Computed values

Q: What does r2SCAN+SOC give for Zr2TiGe2 (#127)?
A: The unit cell volume is 184.5 Å³ and the number of formula units Z is 2.

Q: What does DFT-PBEsol give for HfGeSi (#63)?
A: The unit cell volume (Z = 4) is 199.8 Å³.